Computed values

amorphous Al–O–P (21.7 at.% Al, 65.2 at.% O and 13 at.% P)
functional: r²SCAN+rVV10
remark: a learned potential made the glass; this method failed its lab check; its conductivities tend to be low
Allen-Feldman thermal conductivity at 100 K: 0.428 W/(m·K)
Allen-Feldman thermal conductivity at 150 K: 0.609 W/(m·K)
Allen-Feldman thermal conductivity at 200 K: 0.742 W/(m·K)
Allen-Feldman thermal conductivity at 250 K: 0.839 W/(m·K)
Allen-Feldman thermal conductivity at 400 K: 1.01 W/(m·K)
Allen-Feldman thermal conductivity at 500 K: 1.07 W/(m·K)